- Ba2HgB2O6 (#166): r²SCAN conventional cell volume (hexagonal axes, Z = 3) 465.6 Å³